compound, symmetry, method, plasma energy [eV], root mean square Fermi speed [×10⁶ m/s], coupling weighted logarithmic mean phonon energy [meV], coupling weighted root mean square phonon energy [meV], lambda times mean square phonon energy [meV²], phonon energy below which half of lambda lies [meV]
C₃NSc₈, R3̄m, DFT-r2SCAN, 2.3, 0.30, 33, 40, 220, 30